Calculations on Cs2PaBr6 in No. 225 with r²SCAN+rVV10 yield a formation enthalpy of -1.96 eV/atom.
Calculations on LaMg5Rh6 in Cmmm with DFT-r2SCAN yield an electric field gradient V_zz at La of 3.30 ×10²¹ V/m², an EFG asymmetry parameter η at the La site of 0.69, a magnitude of the La quadrupole coupling constant of 16.4 MHz and a highest nuclear quadrupole resonance frequency of lanthanum of 3.34 MHz.